Calculated properties

wurtzite AlN, +2% biaxial strain in the (0001) plane by MEAM (force field) → energy relative to the unstrained cell 8.404 meV/atom, mean in-plane stress, positive in tension 5.891 GPa
tetragonal ZrO2 (space group P42/nmc, No. 137) by diffusion Monte Carlo on cohesion (with LDA's fixed nodes) → cohesive energy by diffusion Monte Carlo 7.62 eV per atom [lab value: ZrO2 (phase not stated): cohesive energy 7.6 eV per atom]
hexagonal KCuSe (space group P63/mmc, No. 194), gap: HSE06, wavelength: 808, thickness: 500 by r2SCAN → calculated Kane energy of the transition across the least direct gap 3.65 eV
orthorhombic Cs3(OH)3·2H2O (space group Amm2, No. 38) by r2SCAN, of the electrons alone → refractive index 1.610, birefringence 0.041